{"compound": "CaMg₃O₄", "space_group": "Cmmm", "method": "DFT-r2SCAN", "NN Mg–O separation [Å]": 2.11, "NN Ca–O separation [Å]": 2.26}
{"compound": "CaPd(BO₃)₂", "space_group": "R3̄", "system": "p-type transport", "method": "HSE06 + spin-orbit coupling", "Seebeck coefficient at 300 K and a carrier concentration of 1e+18 cm⁻³ [μV K⁻¹]": 763, "Seebeck coefficient at 300 K and a carrier concentration of 1e+19 cm⁻³ [μV K⁻¹]": 565, "Seebeck coefficient at 300 K and a carrier concentration of 1e+20 cm⁻³ [μV K⁻¹]": 367, "Seebeck coefficient at 300 K and a carrier concentration of 1e+21 cm⁻³ [μV K⁻¹]": 174}
{"compound": "Ca₃InP₃", "space_group": "Pnma", "method": "r2SCAN + spin-orbit coupling", "thermopower S (undoped, a direction, 600 K) [μV K⁻¹]": -426, "thermopower S (undoped, a direction, 900 K) [μV K⁻¹]": -383, "Seebeck tensor component Sbb at 600 K without doping [μV K⁻¹]": -551, "Seebeck tensor component Sbb at 900 K without doping [μV K⁻¹]": -462, "thermoelectric power of the undoped crystal parallel to the c axis at 600 K [μV K⁻¹]": 551, "thermoelectric power of the undoped crystal parallel to the c axis at 900 K [μV K⁻¹]": 394}
{"compound": "(101̄)-oriented Na₃InZrSiO₄(PO₄)₂ surface", "space_group": "Cc", "method": "DFT-r2SCAN", "E_surf [J/m²]": 0.9}
{"compound": "Ti₂IBr₃", "space_group": "Pmn2₁", "method": "DFT-HSE06", "calculated Eg (monolayer) [eV]": 2.64}
{"compound": "BaLaSn", "space_group": "I4/mmm", "method": "DFT-r2SCAN", "absorption cross section per particle volume (C_abs/V) for a small sphere immersed in water, 400 to 700 nm [μm²/μm³]": 20, "absorption cross section per particle volume (C_abs/V) for a small sphere immersed in water, 700 to 1350 nm [μm²/μm³]": 7.9}
{"compound": "C₁₂H₂₂CdCl₂N₄S₂", "space_group": "P1̄", "method": "DFT-HSE06", "calculated Eg^dir [eV]": 5.04, "calculated band gap with SOC [eV]": 5.00}
{"compound": "MgGa2Se4", "space_group": "Pbam", "method": "r2SCAN+rVV10", "crystallographic density Dx [g cm⁻³]": 4.66, "cohesive energy of the solid [eV per atom]": 3.53}